{"formula": "ScYBa3S6", "sg": "R-3c", "case": "conduction electrons", "xc": "r²SCAN+SOC", "Seebeck coefficient at 300 K (doping 1e+18 per cm³) [μV/K]": -668, "Seebeck coefficient at 300 K (doping 1e+19 per cm³) [μV/K]": -470, "Seebeck coefficient at 300 K (doping 1e+20 per cm³) [μV/K]": -271, "Seebeck coefficient at 300 K (doping 1e+21 per cm³) [μV/K]": -70}
{"formula": "InCu4Sc", "sg": "F-43m", "case": "conduction electrons", "xc": "r²SCAN+SOC", "remark": "The undoped crystal's own electrons and holes change the coefficient by 10 μV/K or more up to 10²⁰ per cm³ at 300 K, up to 10²⁰ at 600 K and up to 10²⁰ at 900 K, and the second set's often at heavier doping and lower temperature too. Those values, of which some even have their sign reversed, hang on the overlap, and on giving electrons and holes the same relaxation time. r2SCAN can close a real gap. HSE06 gives these bands no gap", "Seebeck coefficient at 300 K (doping 1e+18 per cm³) [μV/K]": 19, "Seebeck coefficient at 300 K (doping 1e+19 per cm³) [μV/K]": 18, "Seebeck coefficient at 300 K (doping 1e+20 per cm³) [μV/K]": 7, "Seebeck coefficient at 300 K (doping 1e+21 per cm³) [μV/K]": -27}
{"formula": "LiGaN4H8", "sg": "P21", "case": "conduction electrons", "xc": "HSE06+SOC", "Seebeck coefficient at 300 K (doping 1e+18 per cm³) [μV/K]": -397, "Seebeck coefficient at 300 K (doping 1e+19 per cm³) [μV/K]": -207, "Seebeck coefficient at 300 K (doping 1e+20 per cm³) [μV/K]": -65}
{"formula": "In2Ag2SiSe6", "sg": "Cc", "case": "conduction electrons", "xc": "r²SCAN+SOC", "Seebeck coefficient at 300 K (doping 1e+18 per cm³) [μV/K]": -264, "Seebeck coefficient at 300 K (doping 1e+19 per cm³) [μV/K]": -102, "Seebeck coefficient at 300 K (doping 1e+20 per cm³) [μV/K]": -29}
{"formula": "TaO2", "sg": "Pbca", "case": "conduction electrons", "xc": "HSE06+SOC", "Seebeck coefficient at 300 K (doping 1e+18 per cm³) [μV/K]": -418, "Seebeck coefficient at 300 K (doping 1e+19 per cm³) [μV/K]": -228, "Seebeck coefficient at 300 K (doping 1e+20 per cm³) [μV/K]": -78}
{"formula": "SrCrO4", "sg": "I41/a", "case": "electrons", "xc": "HSE06+SOC", "Seebeck coefficient at 300 K (doping 1e+18 per cm³) [μV/K]": -622, "Seebeck coefficient at 300 K (doping 1e+19 per cm³) [μV/K]": -425, "Seebeck coefficient at 300 K (doping 1e+20 per cm³) [μV/K]": -239, "Seebeck coefficient at 300 K (doping 1e+21 per cm³) [μV/K]": -115}
{"formula": "InOCl", "sg": "Pmmn", "case": "holes", "xc": "r²SCAN+SOC", "Seebeck coefficient at 300 K (doping 1e+18 per cm³) [μV/K]": 729, "Seebeck coefficient at 300 K (doping 1e+19 per cm³) [μV/K]": 531, "Seebeck coefficient at 300 K (doping 1e+20 per cm³) [μV/K]": 334, "Seebeck coefficient at 300 K (doping 1e+21 per cm³) [μV/K]": 148}
{"formula": "Be3ZnRbF9", "sg": "P-6c2", "case": "conduction electrons", "xc": "r²SCAN+SOC", "Seebeck coefficient at 300 K (doping 1e+18 per cm³) [μV/K]": -433, "Seebeck coefficient at 300 K (doping 1e+19 per cm³) [μV/K]": -239, "Seebeck coefficient at 300 K (doping 1e+20 per cm³) [μV/K]": -80}
{"formula": "MgCdS2", "sg": "Cm", "case": "holes", "xc": "HSE06+SOC", "Seebeck coefficient at 300 K (doping 1e+18 per cm³) [μV/K]": 554, "Seebeck coefficient at 300 K (doping 1e+19 per cm³) [μV/K]": 359, "Seebeck coefficient at 300 K (doping 1e+20 per cm³) [μV/K]": 189, "Seebeck coefficient at 300 K (doping 1e+21 per cm³) [μV/K]": 88}
{"formula": "MgTb2Ge2", "sg": "P4/mbm", "case": "hole carriers", "xc": "HSE06", "Seebeck coefficient at 300 K (doping 1e+18 per cm³) [μV/K]": 2, "Seebeck coefficient at 300 K (doping 1e+19 per cm³) [μV/K]": 2, "Seebeck coefficient at 300 K (doping 1e+20 per cm³) [μV/K]": 2, "Seebeck coefficient at 300 K (doping 1e+21 per cm³) [μV/K]": 2}
{"formula": "Mo2BiAgO8", "sg": "I-4", "case": "hole carriers", "xc": "HSE06+SOC", "remark": "The holes are so heavy that they may hop rather than move in bands, which the calculation assumes", "Seebeck coefficient at 300 K (doping 1e+18 per cm³) [μV/K]": 768, "Seebeck coefficient at 300 K (doping 1e+19 per cm³) [μV/K]": 570, "Seebeck coefficient at 300 K (doping 1e+20 per cm³) [μV/K]": 372, "Seebeck coefficient at 300 K (doping 1e+21 per cm³) [μV/K]": 173}
{"formula": "KTlCl4", "sg": "I41/a", "case": "electrons", "xc": "r²SCAN+SOC", "Seebeck coefficient at 300 K (doping 1e+18 per cm³) [μV/K]": -449, "Seebeck coefficient at 300 K (doping 1e+19 per cm³) [μV/K]": -256, "Seebeck coefficient at 300 K (doping 1e+20 per cm³) [μV/K]": -95, "Seebeck coefficient at 300 K (doping 1e+21 per cm³) [μV/K]": -45}
{"formula": "Sn2S3", "sg": "P21/m", "case": "hole carriers", "xc": "r²SCAN+SOC", "remark": "The undoped crystal's own electrons and holes change the coefficient by 10 μV/K or more up to 10¹⁸ per cm³ at 600 K and up to 10¹⁹ at 900 K, and the second set's often at heavier doping and lower temperature too. Those values, of which some even have their sign reversed, hang on the gap, and on giving electrons and holes the same relaxation time. r2SCAN usually makes a gap too narrow. HSE06 gives these bands a gap of 0.95 eV", "Seebeck coefficient at 300 K (doping 1e+18 per cm³) [μV/K]": 443, "Seebeck coefficient at 300 K (doping 1e+19 per cm³) [μV/K]": 252, "Seebeck coefficient at 300 K (doping 1e+20 per cm³) [μV/K]": 102, "Seebeck coefficient at 300 K (doping 1e+21 per cm³) [μV/K]": 30}
{"formula": "ordered BaAgSb0.5P0.5", "sg": "P-6m2", "case": "hole carriers", "xc": "HSE06+SOC", "Seebeck coefficient at 300 K (doping 1e+18 per cm³) [μV/K]": 279, "Seebeck coefficient at 300 K (doping 1e+19 per cm³) [μV/K]": 117, "Seebeck coefficient at 300 K (doping 1e+20 per cm³) [μV/K]": 49}
{"formula": "GaInBa2O5", "sg": "Imma", "case": "conduction electrons", "xc": "HSE06+SOC", "Seebeck coefficient at 300 K (doping 1e+18 per cm³) [μV/K]": -334, "Seebeck coefficient at 300 K (doping 1e+19 per cm³) [μV/K]": -152, "Seebeck coefficient at 300 K (doping 1e+20 per cm³) [μV/K]": -41}
{"formula": "Ge7Si25", "sg": "P1", "case": "hole carriers", "xc": "r²SCAN+SOC", "remark": "The undoped crystal's own electrons and holes change the coefficient by 10 μV/K or more up to 10¹⁹ per cm³ at 900 K, and the second set's often at heavier doping and lower temperature too. Those values hang on the gap, and on giving electrons and holes the same relaxation time. r2SCAN usually makes a gap too narrow. HSE06 gives these bands a gap of 1.04 eV", "Seebeck coefficient at 300 K (doping 1e+18 per cm³) [μV/K]": 476, "Seebeck coefficient at 300 K (doping 1e+19 per cm³) [μV/K]": 286, "Seebeck coefficient at 300 K (doping 1e+20 per cm³) [μV/K]": 128, "Seebeck coefficient at 300 K (doping 1e+21 per cm³) [μV/K]": 31}
{"formula": "SnMgTm", "sg": "I4/mmm", "case": "conduction electrons", "xc": "r²SCAN+SOC", "remark": "The undoped crystal's own electrons and holes change the coefficient by 10 μV/K or more up to 10²¹ per cm³ at 300 K, up to 10²¹ at 600 K and up to 10²¹ at 900 K, and the second set's often at heavier doping and lower temperature too. Those values, of which some even have their sign reversed, hang on the overlap, and on giving electrons and holes the same relaxation time. r2SCAN can close a real gap. In the DFT code and without spin-orbit coupling, HSE06 gives these bands no gap", "Seebeck coefficient at 300 K (doping 1e+18 per cm³) [μV/K]": 5, "Seebeck coefficient at 300 K (doping 1e+19 per cm³) [μV/K]": 5, "Seebeck coefficient at 300 K (doping 1e+20 per cm³) [μV/K]": 5, "Seebeck coefficient at 300 K (doping 1e+21 per cm³) [μV/K]": -2}
{"formula": "NiZr2As2", "sg": "P63/mmc", "case": "hole carriers", "xc": "HSE06+SOC", "Seebeck coefficient at 300 K (doping 1e+18 per cm³) [μV/K]": -13, "Seebeck coefficient at 300 K (doping 1e+19 per cm³) [μV/K]": -13, "Seebeck coefficient at 300 K (doping 1e+20 per cm³) [μV/K]": -12}
{"formula": "AgSnF5", "sg": "C2/c", "case": "electrons", "xc": "r²SCAN+SOC", "Seebeck coefficient at 300 K (doping 1e+18 per cm³) [μV/K]": -412, "Seebeck coefficient at 300 K (doping 1e+19 per cm³) [μV/K]": -220, "Seebeck coefficient at 300 K (doping 1e+20 per cm³) [μV/K]": -72}
{"formula": "1T-ZrTe2", "sg": "P-3m1", "case": "conduction electrons", "xc": "r²SCAN+SOC", "remark": "The undoped crystal's own electrons and holes change the coefficient by 10 μV/K or more up to 10²¹ per cm³ at 300 K, up to 10²¹ at 600 K and up to 10²¹ at 900 K, and the second set's often at heavier doping and lower temperature too. Those values hang on the overlap, and on giving electrons and holes the same relaxation time. r2SCAN can close a real gap. HSE06 gives these bands no gap", "Seebeck coefficient at 300 K (doping 1e+18 per cm³) [μV/K]": -16, "Seebeck coefficient at 300 K (doping 1e+19 per cm³) [μV/K]": -16, "Seebeck coefficient at 300 K (doping 1e+20 per cm³) [μV/K]": -18, "Seebeck coefficient at 300 K (doping 1e+21 per cm³) [μV/K]": -25}
{"formula": "matlockite-type SrClF", "case": "conduction electrons", "xc": "HSE06+SOC", "Seebeck coefficient at 300 K (doping 1e+18 per cm³) [μV/K]": -420, "Seebeck coefficient at 300 K (doping 1e+19 per cm³) [μV/K]": -228, "Seebeck coefficient at 300 K (doping 1e+20 per cm³) [μV/K]": -76}
{"formula": "HfMgF6", "sg": "R-3", "case": "conduction electrons", "xc": "HSE06+SOC", "Seebeck coefficient at 300 K (doping 1e+18 per cm³) [μV/K]": -447, "Seebeck coefficient at 300 K (doping 1e+19 per cm³) [μV/K]": -258}
{"formula": "Zr3PbO8", "sg": "I-42m", "case": "hole carriers", "xc": "HSE06+SOC", "Seebeck coefficient at 300 K (doping 1e+18 per cm³) [μV/K]": 646, "Seebeck coefficient at 300 K (doping 1e+19 per cm³) [μV/K]": 449, "Seebeck coefficient at 300 K (doping 1e+20 per cm³) [μV/K]": 257, "Seebeck coefficient at 300 K (doping 1e+21 per cm³) [μV/K]": 117}
{"formula": "AuAlTe2", "sg": "Ibam", "case": "holes", "xc": "HSE06+SOC", "Seebeck coefficient at 300 K (doping 1e+18 per cm³) [μV/K]": 390, "Seebeck coefficient at 300 K (doping 1e+19 per cm³) [μV/K]": 200, "Seebeck coefficient at 300 K (doping 1e+20 per cm³) [μV/K]": 62, "Seebeck coefficient at 300 K (doping 1e+21 per cm³) [μV/K]": 25}
{"formula": "Y(SeO3)F", "sg": "P21/c", "case": "electrons", "xc": "HSE06+SOC", "Seebeck coefficient at 300 K (doping 1e+18 per cm³) [μV/K]": -610, "Seebeck coefficient at 300 K (doping 1e+19 per cm³) [μV/K]": -413, "Seebeck coefficient at 300 K (doping 1e+20 per cm³) [μV/K]": -228, "Seebeck coefficient at 300 K (doping 1e+21 per cm³) [μV/K]": -84}
{"formula": "Ag3SbO4", "sg": "P4122", "case": "electrons", "xc": "r²SCAN+SOC", "remark": "The undoped crystal's own electrons and holes change the coefficient by 10 μV/K or more up to 10¹⁸ per cm³ at 300 K, up to 10¹⁹ at 600 K and up to 10¹⁹ at 900 K, and the second set's often at heavier doping and lower temperature too. Those values hang on the gap, and on giving electrons and holes the same relaxation time. r2SCAN usually makes a gap too narrow. HSE06 gives these bands a gap of 1.04 eV", "Seebeck coefficient at 300 K (doping 1e+18 per cm³) [μV/K]": -348, "Seebeck coefficient at 300 K (doping 1e+19 per cm³) [μV/K]": -188, "Seebeck coefficient at 300 K (doping 1e+20 per cm³) [μV/K]": -56}
{"formula": "Ti2La2O7", "sg": "C2/m", "case": "hole carriers", "xc": "r²SCAN+SOC", "Seebeck coefficient at 300 K (doping 1e+18 per cm³) [μV/K]": 700, "Seebeck coefficient at 300 K (doping 1e+19 per cm³) [μV/K]": 502, "Seebeck coefficient at 300 K (doping 1e+20 per cm³) [μV/K]": 308, "Seebeck coefficient at 300 K (doping 1e+21 per cm³) [μV/K]": 132}
{"formula": "Ge", "sg": "P43212", "case": "holes", "xc": "HSE06+SOC", "Seebeck coefficient at 300 K (doping 1e+18 per cm³) [μV/K]": 540, "Seebeck coefficient at 300 K (doping 1e+19 per cm³) [μV/K]": 342, "Seebeck coefficient at 300 K (doping 1e+20 per cm³) [μV/K]": 156, "Seebeck coefficient at 300 K (doping 1e+21 per cm³) [μV/K]": 48}
{"formula": "pyrite-type PdN2", "case": "conduction electrons", "xc": "HSE06+SOC", "Seebeck coefficient at 300 K (doping 1e+18 per cm³) [μV/K]": -50, "Seebeck coefficient at 300 K (doping 1e+19 per cm³) [μV/K]": -264, "Seebeck coefficient at 300 K (doping 1e+20 per cm³) [μV/K]": -156, "Seebeck coefficient at 300 K (doping 1e+21 per cm³) [μV/K]": -37}
{"formula": "AlRbAs2O7", "sg": "P-1", "case": "hole carriers", "xc": "HSE06+SOC", "remark": "The holes are so heavy that they may hop rather than move in bands, which the calculation assumes", "Seebeck coefficient at 300 K (doping 1e+18 per cm³) [μV/K]": 720, "Seebeck coefficient at 300 K (doping 1e+19 per cm³) [μV/K]": 522, "Seebeck coefficient at 300 K (doping 1e+20 per cm³) [μV/K]": 324, "Seebeck coefficient at 300 K (doping 1e+21 per cm³) [μV/K]": 130}
{"formula": "monoclinic SnCu2S3", "case": "conduction electrons", "xc": "r²SCAN+SOC", "remark": "The undoped crystal's own electrons and holes change the coefficient by 10 μV/K or more up to 10¹⁸ per cm³ at 300 K, up to 10¹⁹ at 600 K and up to 10²⁰ at 900 K, and the second set's often at heavier doping and lower temperature too. Those values hang on the gap, and on giving electrons and holes the same relaxation time. r2SCAN usually makes a gap too narrow. HSE06 gives these bands a gap of 0.57 eV", "Seebeck coefficient at 300 K (doping 1e+18 per cm³) [μV/K]": -37, "Seebeck coefficient at 300 K (doping 1e+19 per cm³) [μV/K]": -71, "Seebeck coefficient at 300 K (doping 1e+20 per cm³) [μV/K]": -45}
{"formula": "Bi2BaSe4", "sg": "Cmcm", "case": "conduction electrons", "xc": "HSE06+SOC", "Seebeck coefficient at 300 K (doping 1e+18 per cm³) [μV/K]": -255, "Seebeck coefficient at 300 K (doping 1e+19 per cm³) [μV/K]": -102, "Seebeck coefficient at 300 K (doping 1e+20 per cm³) [μV/K]": -35}